Calculated properties

Ra₃TiO₅ [I4/mcm] by DFT-r2SCAN → electron effective mass 1.20 electron masses
C₅BCl₂MnO₅ [Fdd2], pressure: 1 GPa by rVV10 → electron effective mass 2.06 electron masses
YBiHgO₄ [C2/m] by DFT-r2SCAN → electron effective mass 1.50 electron masses
Na₃Tl₃SnCl₈ [R3̄m] by r²SCAN+rVV10 → electron effective mass 0.60 electron masses
NaFeTiTe₃ [P1̄] by DFT-r2SCAN → electron effective mass 1.80 electron masses
Ag₂H₆As₂IBr [Pm] by DFT-r2SCAN → electron effective mass 0.34 electron masses
BaSnS₂ [P2₁/c] by r²SCAN+rVV10 → electron effective mass 0.71 electron masses
InNF [C2/m] by TASK → electron effective mass 1.70 electron masses